Calculated properties

Task: estimate the r²SCAN+rVV10 with HSE06 band edges result for trigonal CaSb2O6(10-12) grown on tetragonal ZrO2(100), fit 2.
Answer: valence offset (film less substrate) -0.826 eV and conduction offset (film less substrate) -1.71 eV